Simulation summary

- Zr3NbMn8 [Cm]: r2SCAN meta-GGA bulk modulus 82 GPa
- Pb9TiO11 [No. 75]: r2SCAN+rVV10 bulk modulus 34 GPa
- WPd6Ga [No. 123]: r2SCAN meta-GGA bulk modulus 200 GPa
- La5Mg4Ga [No. 123]: r2SCAN meta-GGA bulk modulus 37 GPa
- La4AsTeSe2 [No. 10]: r2SCAN+rVV10 bulk modulus 70 GPa
- ScTi2Se4 [No. 12]: r2SCAN meta-GGA bulk modulus 67 GPa
- Cd5TeS4 [I-4m2]: r2SCAN+rVV10 bulk modulus 58 GPa
- CuIn5S8 [C2]: r2SCAN meta-GGA bulk modulus 35 GPa